With PBEsol, we obtain for Cd2MgSSe2 (P3m1, #156) (remark: without LO-TO splitting) a highest optical phonon frequency at Γ of 275 cm^-1.
Calculations on Cs4CuO2RbSe (P4/mmm, #123) with r²SCAN (remark: doubtful) yield a m_h* (harmonic average over directions) of 2.297 m_0.
With r²SCAN, we obtain for LaMn2V (P4/nmm, #129) a mean atomic volume of 19.8 A^3/atom.
With r²SCAN+rVV10, we obtain for HfGeO4(001) grown on BaS3(001) an interface separation energy of 0.51 J/m^2, a minimum atom–atom distance between film and substrate of 2.59 Å and an interfacial dipole of 0.02 eV.
Calculations on neptunium-237 Mössbauer spectra of Cu2NpRa2S5 (C2/m, #12) with r²SCAN yield a Np Mössbauer isomer shift with respect to NpAl2 of 3 mm/s.
Calculations on Mg substituting for In (7-fold site) in Pt3In4 (R-3m) (1 in 16) with r²SCAN+SOC yield a D(E) averaged from about 0.4 eV below to about 0.4 eV above E_F of 0.391 states/eV per atom.
With HSE06, we obtain for O4SnZr (Cmmm, #65) a calculated lowest direct bandgap of 3.94 eV and a calculated band gap including spin-orbit coupling of 3.94 eV.
Calculations on Ag2In2La (I4/mmm, #139) with r²SCAN yield a mean atomic volume of 24.4 A^3/atom.
With r²SCAN+U, we obtain for Co3Ni2O16Te3 (Cm, #8) an effective hole mass parallel to a of 1.7 m_0 and a hole eff. mass (b direction) of 8.9 m_0.
Calculations on Ag2Ca6In (Immm, #71) with r²SCAN yield a G of 15.8 GPa, a Young modulus of 39.9 GPa, a Poisson's ratio of 0.26, a crystallographic density D_x of 3.35 g/cm^3, a bulk modulus of 27.9 GPa and an elastic anisotropy (universal index) of 0.21.
Calculations on CoZnZr (Imma, #74) with r²SCAN yield a max. atomic moment of 1.67 μB, a saturation magnetization of 0.22 T, an absolute DOS spin polarization at E_F of 4 % and an energy gain of the FM state over the most stable alternative spin configuration of 45 meV per magnetic atom.
With r²SCAN, we obtain for BPdPt3Sr (P6/mmm, #191) a DOS at the Fermi level (SOC included) of 0.37 per eV per atom.
With r²SCAN, we obtain for Ge2Rh4Si2Zr3 (Immm, #71) an unscreened Drude plasma frequency ħω_p of 3.16 eV, a smallest principal value of unscreened ħω_p of 2.43 eV, a ħω of the lowest plasmon of 19.41 eV, a percentage of solar radiation absorbed by an opaque slab of 46 %, a T_lum (film thickness 10 nm) of 20 % and a hyperbolic bandwidth of 0.00 eV.
With r²SCAN, we obtain for In3La2Sn3 (Pmmm, #47) a worst-axis ρ_0λ of 16.2 ×10⁻¹⁶ Ω m².
With PET-OMat-S (machine-learned potential), we obtain for Cu4NbZn (F-43m, #216) a lowest zone-center optical phonon frequency (negative if imaginary) of 71.54 cm^-1.
Calculations on the (10-14) surface plane of NaS2Tm (R-3m, #166) (S-terminated, with NaTm beneath) with r²SCAN yield a change in distance of the outermost S atoms from the slab midplane on relaxation of 0.04 Å.